Calculated properties

Q: What does r2SCAN meta-GGA give for lithium rhenium oxide (LiReO3) (Im-3)?
A: The net moment is 0.00 μB/formula unit.

Q: What does r²SCAN+rVV10 give for TiCuGe2 (P4/nmm)?
A: The net moment is 0.00 μB/formula unit.